compound & symmetry & method & result \\
\hline
Sc$_{14}$ZrTi & Amm2 & DFT-r2SCAN & elastic constant (C44) 34.3 GPa; elastic constant (C55) 37.6 GPa; elastic constant (C66) 37.3 GPa \\
Ca$_{2}$SnSe$_{4}$ & Cmmm & r²SCAN+rVV10 & elastic constant (C11) 62.9 GPa; elastic constant (C12) 18.3 GPa; elastic constant (C13) 25.9 GPa; elastic constant (C22) 79.5 GPa; elastic constant (C23) 19.1 GPa; elastic constant (C33) 93.2 GPa \\